Crystal  Space group  Method  Result
CsSn2Nb3O10  Pmc2_1  r²SCAN  unit cell volume (32 atoms) 489.3 Å³; volume per atom 15.29 Å³
Ge4Te5  P-3m1  r²SCAN  unit cell volume 262.1 Å³; number of atoms in the cell 9
VIr8  I4/mmm  PBE  unit cell volume (Z = 2) 257.8 Å³
YAgSn2  P4/mmm  r²SCAN  unit cell volume 93.92 Å³; number of formula units Z 1
RbScSe2  R3m  PBEsol  unit cell volume (hexagonal axes, 12 atoms) 320.3 Å³
LiCoNiGe  F-43m  r²SCAN  unit cell volume 176.2 Å³; number of atoms in the cell 16; volume per atom 11.01 Å³
Ta4NiP  P4/mcc  r²SCAN  unit cell volume (12 atoms) 184.9 Å³
SrCF  C2/m  LDA  unit cell volume 199.8 Å³; number of formula units Z 4
Li3Zn  P-6m2  MACE-MPA-0 (machine-learned potential)  unit cell volume 69.57 Å³; number of formula units Z 1
Rb2CdThO4  P2/m  r²SCAN  unit cell volume 143.9 Å³; number of formula units Z 1
HgInVI6  P312  r2SCAN+U+rVV10  unit cell volume 328.8 Å³; number of atoms in the cell 9
MgSc2O4  Fd-3m  PBEsol  unit cell volume (Z = 8) 663.3 Å³
Rb4Cd2WO2F10  Pm  r2SCAN+rVV10  unit cell volume (19 atoms) 331.7 Å³; volume per atom 17.46 Å³
LaCe3N  Pm-3m  PBE  unit cell volume 122.4 Å³; number of atoms in the cell 5
ScGa2YN4  Cmmm  MACE-MPA-0 (machine-learned potential)  unit cell volume 188.2 Å³; number of atoms in the cell 16
LiScPt  P2_1/m  PET-MAD-S 1.6 (machine-learned potential)  unit cell volume (6 atoms) 102.2 Å³
Al3Sb2P  Cmc2_1  PBEsol  unit cell volume (24 atoms) 622.7 Å³
SiGe  R-3m  PBEsol  unit cell volume (hexagonal axes) 255.9 Å³; number of formula units Z 6
WV2S6  R-3  vdW-DF  unit cell volume (hexagonal axes, Z = 3) 524.5 Å³
VW2B2  P4/mbm  r2SCAN-L  unit cell volume 109.1 Å³; number of atoms in the cell 10
Y2Ta2C3  C2/m  r²SCAN  unit cell volume 217.7 Å³; number of atoms in the cell 14; volume per atom 15.55 Å³
TaNb3Co2Si4  Cm  PET-OMat-S (machine-learned potential)  unit cell volume 285.2 Å³; number of atoms in the cell 20
Ti2NCl2 MXene  -  r2SCAN+rVV10  unit cell volume (5 atoms) 75.65 Å³
GaAl2PAs2  P3m1  GFN1-xTB (tight binding)  unit cell volume (Z = 1) 132.5 Å³